Computed values

Crystal & Space group & Functional & Atomic volume [Å³ per atom] \\
\hline
orthorhombic Sn₃TeSe₂ & Pnma & r2SCAN+rVV10 & 29.0 \\